First-principles data

ScTa2S6 (C2/m) by r2SCAN+rVV10 -> transport spin polarization (negative if minority spins dominate) 0.00 %, vF (rms) 4.16 10⁵ m/s, lowest plasma frequency ωp along any direction 0.82 eV, ρλ product 29.5 10⁻¹⁶ Ω m², ρλ along the best axis 13.4 10⁻¹⁶ Ω m², resistivity–mean free path product along the least favorable axis 270.2 10⁻¹⁶ Ω m²